{"formula": "Ti4Fe", "sg": "I4/m", "xc": "BEEF-vdW", "unit cell volume [Å³]": 153.8, "number of formula units Z": 2}
{"formula": "SnSi4C5", "sg": "I-4", "xc": "DFT (r2SCAN)", "unit cell volume [Å³]": 225.6, "number of formula units Z": 2, "volume per atom [Å³]": 11.28}
{"formula": "MgZn2O3", "sg": "P63mc", "xc": "rigid-ion Morse (force field)", "unit cell volume (12 atoms) [Å³]": 141.2}
{"formula": "As2Te2Se", "sg": "R-3m", "xc": "optB86b-vdW", "unit cell volume (hexagonal axes, Z = 3) [Å³]": 398.4}
{"formula": "Ba3GeAs4", "sg": "Pnma", "xc": "r²SCAN+rVV10", "unit cell volume (Z = 4) [Å³]": 965.8}
{"formula": "Gd3CuO6", "sg": "Cmc21", "xc": "r²SCAN+U", "unit cell volume (40 atoms) [Å³]": 551.6, "volume per atom [Å³]": 13.79}
{"formula": "Sr2BiBr", "sg": "I41/amd", "xc": "r²SCAN+rVV10", "unit cell volume [Å³]": 585.9, "number of formula units Z": 4}
{"formula": "CaZrAsN", "sg": "P4/nmm", "xc": "DFT (r2SCAN)", "unit cell volume [Å³]": 153.1, "number of formula units Z": 2}
{"formula": "Sc2Mg3Co3", "sg": "R-3m", "xc": "DFT (r2SCAN)", "unit cell volume (hexagonal axes) [Å³]": 3784, "number of formula units Z": 27, "volume per atom [Å³]": 17.52}
{"formula": "Mo3Pt", "sg": "P2/m", "xc": "DFT (r2SCAN)", "unit cell volume [Å³]": 62.07, "number of formula units Z": 1}
{"formula": "CsKAuP", "sg": "P21/m", "xc": "DFT (PBEsol)", "unit cell volume [Å³]": 243.6, "number of atoms in the cell": 8}
{"formula": "Cd4Zn3Te7", "sg": "Imm2", "xc": "Stillinger-Weber (force field)", "unit cell volume (Z = 2) [Å³]": 881.2, "volume per atom [Å³]": 31.47}